When orthorhombic La3Rh3Sn (No. 63) is calculated with DFT-r2SCAN, the V/N is 23.6 Å^3/atom.
We ran DFT-r2SCAN on tetragonal Cd2SnSiP4 (No. 82) (under biaxial strain of -2.4% in the (110) plane) and found that its static dielectric constant ε0 is 12.6.